Computed values

## B2 NiAl (Pm-3m)
DFT-r2SCAN results
root mean square Fermi velocity: 7.83 10⁵ m/s
plasma frequency along the a axis: 7.34 eV
Drude plasma frequency for E ∥ b: 7.34 eV
c-axis plasma frequency: 7.34 eV

## La2MgPt2Zn3 (Cm), (010) surface, ending in La2MgPt2Zn3 over La2MgPt2Zn3
DFT-r2SCAN results
outward relaxation of surface Pt atoms relative to the slab center: -0.15 angstrom
outward relaxation of surface Mg atoms relative to the slab center: 0.07 angstrom
outward relaxation of surface La atoms relative to the slab center: -0.08 angstrom

## squaric acid (C4H2O4)
r2SCAN+rVV10 shifted to the HSE06 gap results
photon energy at which the direct absorption coefficient reaches 1 μm⁻¹: 4.40 eV
theoretical absorption onset energy minus bandgap: 0.29 eV
photon energy at which the direct absorption coefficient reaches 10 μm⁻¹: 4.69 eV
α_dir(589 nm): 0.00 per μm
ideal solar cell efficiency for a 0.5 μm thick absorber with direct absorption only: 0.0 %

## NiPd6In (P4/mmm)
DFT-r2SCAN results
average Bader volume per Ni atom: 11.3 Å3
average Bader volume per Pd atom: 15.8 Å3
average Bader volume per In atom: 14.4 Å3